Within r²SCAN, Ga3AlN3Sb (Cm, No. 8) ((001) in-plane biaxial strain of +2.4%) is found to have a first-shell Sb bond distance (max.) of 2.513 Å and an ε_zz (z normal to the (001) plane) of -3.146 %.